## lead hafnate (PbHfO3) (R-3)
DFT (r2SCAN) results
D_calc: 8.27 g cm⁻³
E_coh per atom: 6.26 eV atom⁻¹

## KIr4O8 (I4/m)
DFT-PBEsol results
D_calc: 10.02 g cm⁻³
ΔE vs. competing phases: 48 meV atom⁻¹
Fermi-level density of states: 0.66 per eV per atom

## V12AuGa3 (Pmmm)
DFT-PBEsol results
D_calc: 7.91 g cm⁻³
ΔE vs. competing phases: -1 meV atom⁻¹
Fermi-level density of states: 1.76 per eV per atom

## Ca2IrCuC (P4/mmm)
DFT (r2SCAN) results
D_calc: 5.890 g cm⁻³
average nearest-neighbor distance ⟨dNN⟩: 2.411 Å
lattice parameter along the a axis: 5.076 Å
lattice parameter c: 3.807 Å
average distance from the Cu site to its 22 nearest neighbors: 3.630 Å

## melt-quenched amorphous Si23.2Al10.7Sr1.8O64.3
a learned potential results
mass density ρm: 2.455 g cm⁻³
number density of atoms: 69.540 atoms/nm³
mean coordination of the cations: 4.199

## KZnGa3P4 (P3m1)
DFT (r2SCAN) results
D_calc: 3.77 g cm⁻³
ΔE vs. competing phases: 40 meV atom⁻¹

## MgSb2Se4 (C2/m)
r2SCAN+rVV10 results
D_calc: 5.18 g cm⁻³
ΔE vs. competing phases: -3 meV atom⁻¹
E_coh per atom: 3.23 eV atom⁻¹

## Hf2TiO5 (P21/c)
r2SCAN+U results
D_calc: 9.02 g cm⁻³
ΔE vs. competing phases: 89 meV atom⁻¹

## Ta3Te2 (I4/mmm)
vdW-DF3-opt2 results
D_calc: 11.92 g cm⁻³
ΔE vs. competing phases: 4 meV atom⁻¹
Fermi-level density of states: 0.50 per eV per atom

## Mg6SiO8 (Fm-3m)
DFT (r2SCAN) results
D_calc: 3.50 g cm⁻³
ΔE vs. competing phases: 45 meV atom⁻¹
E_coh per atom: 5.49 eV atom⁻¹

## melt-quenched amorphous Ba14.9Zr12.9La12.5O59.6
r2SCAN+rVV10 results
remark: a learned potential made the glass
material density: 5.594 g cm⁻³
elastic modulus: 66.848 GPa
average cation coordination: 6.250
bond length (mean): 2.465 Å
energy of formation: -3.473 eV atom⁻¹

## melt-quenched amorphous phosphorus-selenium (8 at.% P and 92 at.% Se)
r2SCAN+rVV10 results
remark: a learned potential made the glass
material density: 4.050 g cm⁻³
elastic modulus: 11.949 GPa
mean number of nearest neighbours: 2.080
bond length (mean): 2.339 Å
energy of formation: 0.077 eV atom⁻¹

## Pd2Ga (I4/mcm)
DFT-PBEsol results
D_calc: 10.57 g cm⁻³
average nearest-neighbor distance ⟨dNN⟩: 2.542 Å
lattice parameter along the a axis: 5.809 Å
average distance from the Ga site to its 10 nearest neighbors: 2.560 Å

## BaIn2P2 (P21/m)
DFT (r2SCAN) results
D_calc: 5.13 g cm⁻³
ΔE vs. competing phases: -16 meV atom⁻¹
E_coh per atom: 3.49 eV atom⁻¹

## amorphous nickel-tungsten (57 at.% Ni and 43 at.% W)
DFT (r2SCAN) results
remark: a learned potential made the glass
material density: 14.479 g cm⁻³
mean number of nearest neighbours: 12.308
bond length (mean): 2.629 Å
energy of formation: 0.184 eV atom⁻¹

## TiNbPdZn (P4mm)
DFT (r2SCAN) results
D_calc: 8.21 g cm⁻³

## melt-quenched amorphous germanium-selenium-sulfur (27 at.% Ge, 50 at.% Se and 23 at.% S)
r2SCAN+rVV10 results
remark: a learned potential made the glass
material density: 3.66 g cm⁻³

## HgMo3Se6 (C2/m)
r2SCAN+rVV10 results
D_calc: 7.08 g cm⁻³

## Li2CaMg4Al2N6 (P-1)
DFT (r2SCAN) results
D_calc: 2.82 g cm⁻³
ΔE vs. competing phases: 71 meV atom⁻¹
E_coh per atom: 4.22 eV atom⁻¹

## GaRuO4 (Cmmm)
DFT (r2SCAN) results
D_calc: 6.24 g cm⁻³
ΔE vs. competing phases: 22 meV atom⁻¹
E_coh per atom: 4.87 eV atom⁻¹
Fermi-level density of states: 0.11 per eV per atom

## W2S5 (R3m)
r2SCAN+rVV10 results
D_calc: 6.17 g cm⁻³
ΔE vs. competing phases: 198 meV atom⁻¹
E_coh per atom: 5.18 eV atom⁻¹

## Mn5Al8 (I-43m)
DFT (r2SCAN) results
D_calc: 4.41 g cm⁻³
ΔE vs. competing phases: 11 meV atom⁻¹
E_coh per atom: 3.73 eV atom⁻¹
Fermi-level density of states: 0.35 per eV per atom

## Na2ZrN2 (P-3m1)
rev-vdW-DF2 results
D_calc: 3.22 g cm⁻³
ΔE vs. competing phases: 138 meV atom⁻¹
Fermi-level density of states: 0.24 per eV per atom

## Ba4GeAs4 (P-43n)
DFT (r2SCAN) results
D_calc: 5.01 g cm⁻³
ΔE vs. competing phases: -15 meV atom⁻¹
E_coh per atom: 3.81 eV atom⁻¹
expt.: density = 5.04 g/cm³ (single crystal, measured density)

## CsPt5SnTe2 (Pmma)
DFT (r2SCAN) results
D_calc: 11.57 g cm⁻³
E_coh per atom: 4.58 eV atom⁻¹
Fermi-level density of states: 0.31 per eV per atom

## Ba2La4CuPtO10 (Cmmm)
r2SCAN+U results
D_calc: 7.42 g cm⁻³
ΔE vs. competing phases: 0 meV atom⁻¹

## Zr6ZnSb2 (P-62m)
DFT (r2SCAN) results
D_calc: 7.20 g cm⁻³
ΔE vs. competing phases: -21 meV atom⁻¹
E_coh per atom: 5.14 eV atom⁻¹
Fermi-level density of states: 0.45 per eV per atom

## amorphous cobalt-hafnium-boron (70 at.% Co, 16 at.% Hf and 14 at.% B)
DFT (r2SCAN) results
remark: a learned potential made the glass
material density: 10.182 g cm⁻³
energy of formation: -0.080 eV atom⁻¹

## Zr2W3B3 (Cmcm)
DFT (r2SCAN) results
D_calc: 12.17 g cm⁻³
ΔE vs. competing phases: 84 meV atom⁻¹
E_coh per atom: 7.27 eV atom⁻¹
Fermi-level density of states: 0.25 per eV per atom

## a-Hf₀.₇₄La₀.₁₇Si₀.₀₉O₁.₁₇N₀.₅
r2SCAN+rVV10 results
remark: a learned potential made the glass
material density: 8.51 g cm⁻³

## ZnAl2SnAs4 (I-42m)
DFT (r2SCAN) results
D_calc: 4.65 g cm⁻³
ΔE vs. competing phases: 6 meV atom⁻¹
E_coh per atom: 3.35 eV atom⁻¹

## Ta2PdSi2 (P4/mbm)
DFT (r2SCAN) results
D_calc: 11.61 g cm⁻³
average nearest-neighbor distance ⟨dNN⟩: 2.461 Å
lattice parameter along the a axis: 6.398 Å
lattice parameter c: 3.665 Å
average distance from the Ta site to its 15 nearest neighbors: 2.955 Å